[r2SCAN] rhombohedral Pd₂Ag₃ in No. 166 (remark: without LO-TO splitting): maximum zone-center phonon frequency (no LO-TO splitting) = 192 cm⁻¹